Calculated properties

- InPtAu6 (space group No. 139): DFT (r2SCAN) unit cell volume (16 atoms) 281.8 Å³, volume per atom 17.61 Å³
- In4PN3 (space group No. 215): DFT-PBE unit-cell volume 147.1 Å³, number of formula units Z 1
- SnSiO4 (space group I-4): DFT (r2SCAN) unit cell volume 214.5 Å³, number of formula units Z 2
- K2CuIn3Se6 (space group No. 15): r2SCAN+D4 unit cell volume (Z = 8) 2789 Å³
- InAlAsP (space group No. 156): PET-OMat-S (machine-learned potential) unit-cell volume 99.69 Å³, number of formula units Z 1
- RuIr2NiSi8 (space group No. 10): PET-OMat-S (machine-learned potential) cell volume V 180.0 Å³, number of atoms in the cell 12
- NbO (space group Pm-3m): DFT (LDA) cell volume V (Z = 3) 73.92 Å³, volume per atom 12.32 Å³
- PdSnBiSb (space group Pm): DFT-PBEsol unit-cell volume 245.8 Å³, number of formula units Z 2
- MgPtPdGe (space group Pmmm): MACE-MPA-0 (machine-learned potential) unit-cell volume (Z = 1) 62.03 Å³, volume per atom 15.51 Å³
- CaCdCl4 (space group No. 12): PBEsol+D3 unit cell volume (Z = 2) 288.1 Å³
- moncheite (platinum ditelluride): r2SCAN+rVV10 unit-cell volume (3 atoms) 74.97 Å³
- Sn4Ge9Si3 (space group No. 156): PET-MAD-S 1.6 (machine-learned potential) unit cell volume 405.2 Å³, number of formula units Z 1
- PdNiCu4Ga4 (space group No. 99): SevenNet-0 (machine-learned potential) (remark: doubtful: it relaxed to a cell whose proportions differ from the given one's by over 8%) unit cell volume (10 atoms) 135.2 Å³
- ErNiGe3 (space group No. 65): DFT (r2SCAN) volume of the unit cell 350.8 Å³, number of atoms in the cell 20, volume per atom 17.54 Å³
- CdZnS2 (space group No. 31): Stillinger-Weber (force field) conventional cell volume 177.6 Å³, number of formula units Z 2
- orthorhombic CsAgCl2: DFT (r2SCAN) volume of the unit cell 481.3 Å³, number of atoms in the cell 16, volume per atom 30.08 Å³
- Tl3Bi3US8 (space group No. 166): r2SCAN+rVV10 unit cell volume (hexagonal axes) 1274 Å³, number of atoms in the cell 45
- HAsO2 (space group P21): r2SCAN+D4 conventional cell volume 110.3 Å³, number of formula units Z 2
- Ce2NiGa10 (space group No. 139): DFT (r2SCAN) cell volume V 484.4 Å³, number of formula units Z 2
- titanium nitride: DFT (LDA) unit cell volume (8 atoms) 72.89 Å³, volume per atom 9.111 Å³
- Hf3Ti (space group No. 44): DFT-PBE cell volume V 169.9 Å³, number of formula units Z 2, volume per atom 21.24 Å³
- wurtzite AlN (space group P63mc): DFT (r2SCAN) cell volume 41.52 Å³, number of formula units Z 2
- CaZrTiPt2 (space group No. 119): hybrid DFT (HSE06) conventional cell volume (Z = 2) 215.5 Å³
- RhZn16Sn15As24N8 (space group No. 1): DFT (r2SCAN) cell volume V 1373 Å³, number of formula units Z 1
- Mg3Pd3As4 (space group No. 215): PET-OMat-S (machine-learned potential) volume of the unit cell (10 atoms) 215.3 Å³, volume per atom 21.53 Å³
- LaY6LuSi8 (space group No. 8): DFT (r2SCAN) volume of the unit cell (32 atoms) 709.1 Å³
- LaLuV2O6 (space group No. 4): r2SCAN+U volume of the conventional unit cell (20 atoms) 232.4 Å³, volume per atom 11.62 Å³
- PdAuAgSn2 (space group P3m1): DFT (r2SCAN) conventional cell volume 103.3 Å³, number of atoms in the cell 5, volume per atom 20.66 Å³
- Na2ThAs2 (space group P-3m1): DFT (r2SCAN) unit-cell volume 131.9 Å³, number of formula units Z 1
- Na2RuO2Cl4 (space group I4/mmm): DFT (r2SCAN) conventional cell volume 360.5 Å³, number of formula units Z 2, volume per atom 20.03 Å³
- Al3As2Sb (space group No. 156): MS2 unit-cell volume 149.8 Å³, number of formula units Z 1
- dhcp Co (space group P63/mmc): EAM (force field) volume of the conventional unit cell (4 atoms) 44.92 Å³, volume per atom 11.23 Å³